[DFT-r2SCAN] FeRbS2 [C2/c]: cell volume = 433.8 Å³, number of formula units Z = 4, volume per atom = 27.11 Å³